Simulation summary

* NaAlSi (P4/nmm, #129): r²SCAN Al quadrupolar coupling constant CQ (absolute value) 1.10 MHz, highest pure quadrupole resonance frequency of aluminum 0.330 MHz, principal EFG component Vzz at the Si site -0.61 ×10²¹ V/m², ηQ(Si) 0.00
* KInAl₂Cl₈ (R3̄, #148): r²SCAN+rVV10 In quadrupolar coupling constant CQ (absolute value) 12.6 MHz, highest pure quadrupole resonance frequency of indium 2.10 MHz, principal EFG component Vzz at the Al site -0.23 ×10²¹ V/m², ηQ(Al) 0.00, Al quadrupolar coupling constant CQ (absolute value) 0.831 MHz, highest pure quadrupole resonance frequency of aluminum 0.249 MHz
* Ca₂Ni₂Ir (C2/c, #15): r²SCAN Ni quadrupolar coupling constant CQ (absolute value) 13.2 MHz, highest pure quadrupole resonance frequency of nickel 6.62 MHz
* Sr₂ZnZrSe₅ (Cmc2₁, #36): r²SCAN+rVV10 Zr quadrupolar coupling constant CQ (absolute value) 22.9 MHz, highest pure quadrupole resonance frequency of zirconium 6.84 MHz
* RbH₂TeCl₈ (P1̄, #2): r²SCAN+rVV10 H quadrupolar coupling constant CQ (absolute value) 0.154 MHz, highest pure quadrupole resonance frequency of hydrogen 0.116 MHz, principal EFG component Vzz at the Te site 1.97 ×10²¹ V/m², ηQ(Te) 0.59
* NH₄Cu(HSeO₃)₂Cl (Pnma, #62): r²SCAN+U Cu quadrupolar coupling constant CQ (absolute value) 72.0 MHz, highest pure quadrupole resonance frequency of copper 36.0 MHz, principal EFG component Vzz at the Se site -38.3 ×10²¹ V/m², ηQ(Se) 0.24, principal EFG component Vzz at the Cl site -2.80 ×10²¹ V/m², ηQ(Cl) 0.75
* Sr2In4Ga3Al (P-4m2): r²SCAN Al quadrupolar coupling constant CQ (absolute value) 6.47 MHz, highest pure quadrupole resonance frequency of aluminum 1.94 MHz
* SrIn₂Se₂S₂ (Cccm, #66): r²SCAN+rVV10 In quadrupolar coupling constant CQ (absolute value) 170 MHz, highest pure quadrupole resonance frequency of indium 27.8 MHz, principal EFG component Vzz at the Se site -21.6 ×10²¹ V/m², ηQ(Se) 0.35, principal EFG component Vzz at the S site -9.24 ×10²¹ V/m², ηQ(S) 0.64
* ScMg₅Pd₂ (Immm, #71): r²SCAN Pd quadrupolar coupling constant CQ (absolute value) 26.2 MHz, highest pure quadrupole resonance frequency of palladium 7.48 MHz
* V₂RuIr (Immm, #71): r²SCAN Ru quadrupolar coupling constant CQ (absolute value) 21.5 MHz, highest pure quadrupole resonance frequency of ruthenium 5.98 MHz
* Li2ThI6 (P-31c): r²SCAN+rVV10 I quadrupolar coupling constant CQ (absolute value) 96.3 MHz, highest pure quadrupole resonance frequency of iodine 28.6 MHz
* ReGaSi (P4/nmm): r²SCAN Ga quadrupolar coupling constant CQ (absolute value) 15.0 MHz, highest pure quadrupole resonance frequency of gallium 7.49 MHz, principal EFG component Vzz at the Si site -1.62 ×10²¹ V/m², ηQ(Si) 0.00
* LaMgAuSi2 (I-4m2): r²SCAN Mg quadrupolar coupling constant CQ (absolute value) 4.48 MHz, highest pure quadrupole resonance frequency of magnesium 1.34 MHz, principal EFG component Vzz at the Si site -3.47 ×10²¹ V/m²
* Ca₂NF (Fd3̄m, #227): r²SCAN N quadrupolar coupling constant CQ (absolute value) 0.542 MHz, highest pure quadrupole resonance frequency of nitrogen 0.407 MHz, principal EFG component Vzz at the F site 1.65 ×10²¹ V/m², ηQ(F) 0.00
* EuMgCdAs₂ (P3m1, #156): r²SCAN Mg quadrupolar coupling constant CQ (absolute value) 0.765 MHz, highest pure quadrupole resonance frequency of magnesium 0.229 MHz, principal EFG component Vzz at the Cd site 0.72 ×10²¹ V/m², ηQ(Cd) 0.00
* ScCo2B2C (I4/mmm): r²SCAN Co quadrupolar coupling constant CQ (absolute value) 31.6 MHz, highest pure quadrupole resonance frequency of cobalt 6.77 MHz, principal EFG component Vzz at the B site -1.25 ×10²¹ V/m², ηQ(B) 0.00, B quadrupolar coupling constant CQ (absolute value) 1.22 MHz, highest pure quadrupole resonance frequency of boron 0.612 MHz
* CaCu₂Si (P6₃/mmc, #194): r²SCAN Cu quadrupolar coupling constant CQ (absolute value) 28.3 MHz, highest pure quadrupole resonance frequency of copper 14.2 MHz, principal EFG component Vzz at the Si site 2.32 ×10²¹ V/m², ηQ(Si) 0.00
* ZrTi₃Co₂ (Cmcm, #63): r²SCAN Co quadrupolar coupling constant CQ (absolute value) 37.5 MHz, highest pure quadrupole resonance frequency of cobalt 7.86 MHz
* RbCdSbI₆ (P312, #149): r²SCAN+rVV10 I quadrupolar coupling constant CQ (absolute value) 542 MHz, highest pure quadrupole resonance frequency of iodine 146 MHz
* BaSrZnAl (R3m, #160): r²SCAN+rVV10 Sr quadrupolar coupling constant CQ (absolute value) 11.8 MHz, highest pure quadrupole resonance frequency of strontium 1.97 MHz, principal EFG component Vzz at the Zn site 7.70 ×10²¹ V/m², ηQ(Zn) 0.00, Zn quadrupolar coupling constant CQ (absolute value) 22.7 MHz, highest pure quadrupole resonance frequency of zinc 6.81 MHz
* C₉H₆CoN₆O₂ (C2/m, #12): r²SCAN+rVV10 O quadrupolar coupling constant CQ (absolute value) 7.89 MHz, highest pure quadrupole resonance frequency of oxygen 2.21 MHz
* Cs₂K₂IrO₄ (C2/m, #12): r²SCAN K quadrupolar coupling constant CQ (absolute value) 5.88 MHz, highest pure quadrupole resonance frequency of potassium 3.10 MHz, principal EFG component Vzz at the O site -7.33 ×10²¹ V/m², O quadrupolar coupling constant CQ (absolute value) 4.54 MHz, highest pure quadrupole resonance frequency of oxygen 1.36 MHz
* Mg6CoO8 (Fm-3m): r²SCAN+U Co quadrupolar coupling constant CQ (absolute value) 158 MHz, highest pure quadrupole resonance frequency of cobalt 33.9 MHz
* Ba₂Ni(OH)₆ (P2₁/c, #14): r²SCAN+U Ni quadrupolar coupling constant CQ (absolute value) 22.0 MHz, highest pure quadrupole resonance frequency of nickel 11.2 MHz